| Formula | Symmetry | Case | Functional | Cubic forces at classical thermal displacements percent of harmonic | Four phonon percent of heat carrying phonons scattering | Tunnelling percent of conductivity |
|---|---|---|---|---|---|---|
| Nd3Si2S8I | C2/c | at 600 K | r2SCAN | 22 | 19 | 42 |
| cubic AgYGe | F-43m, cubic | at 600 K | r2SCAN | 23 | 20 | 5 |
| trigonal NiMgSrF6 | P-31c, trigonal | at 300 K | r2SCAN+U | 21 | 8 | 9 |
| orthorhombic GaLaBaO4 | P212121, orthorhombic | at 300 K | r2SCAN | 17 | 8 | 21 |
| monoclinic Ga2InAs3 | Cc, monoclinic | at 300 K | r2SCAN+rVV10 | 17 | 10 | 1 |
| α-NbO5P | - | at 600 K | r2SCAN | 18 | 24 | 9 |
| O′3-type Co2Na3SbO6 | - | at 300 K | r2SCAN+U | 17 | 7 | 5 |
| MgCr4Se8 | F-43m | at 300 K | r2SCAN | 20 | 9 | 4 |
| orthorhombic GaMg2PN4 | Pmn21, orthorhombic | at 600 K | r2SCAN | 18 | 5 | 2 |
| vacancy-ordered double perovskite ZrCs2Cl6 | - | at 300 K | r2SCAN+rVV10 | 23 | 16 | 18 |
| orthorhombic CdCa2P2 | Cmc21, orthorhombic | at 300 K | r2SCAN | 18 | 4 | 6 |
| trigonal MoNb2Ba3O9 | P-3m1, trigonal | at 300 K | r2SCAN+U | 15 | 5 | 6 |
| triclinic V2MgO2F6 | P1, triclinic | at 300 K | r2SCAN+U | 18 | 12 | 11 |
| monoclinic Sc2MnMg2S6 | C2/m, monoclinic | at 300 K | r2SCAN | 19 | 12 | 13 |
| orthorhombic ZnSr2P2 | Cmc21, orthorhombic | at 300 K | r2SCAN+rVV10 | 17 | 20 | 12 |
| rhombohedral PtP2S6 | R3, rhombohedral | at 300 K | r2SCAN+rVV10 | 15 | 5 | 0.00 |